Computed values

We ran r2SCAN on trigonal Rb3SrMg2F9 (#164) and found that its electron DOS mass mde is 0.49 m0, its Nc at 300 K is 8.6e+18 cm⁻³, its E_CB2 − E_CB1 is 1.92 eV, its effective mass of holes is 6.6 m0, its hole density-of-states effective mass is 18 m0 and its 300 K effective density of valence-band states NV is 1.8e+21 cm⁻³. We ran PET-OMat-S (machine-learned potential) on cubic MgZrCoIn (#216) and found that its volume per atom is 17.3 A^3/atom. We ran HSE06 on monoclinic TaNi2Mo8 (#12) and found that its calculated band gap is 0.00 eV. When anti-Ruddlesden–Popper Ca4As2O is calculated with r2SCAN, the conduction-band effective mass is 0.32 m0.